DFT results

We ran DFT-PBEsol on Ru in dilute solid solution in Ta₁₁RuSi₂₄ (tantalum ruthenium silicide) (C2) and found that its heat of solution of the dopant is -1.06 eV, its heat of solution of the dopant at saturation is 0.77 eV, its change of volume by one atom of the dopant is -4.9 Å³ and its binding energy of the dopant with a vacancy is 0.24 eV.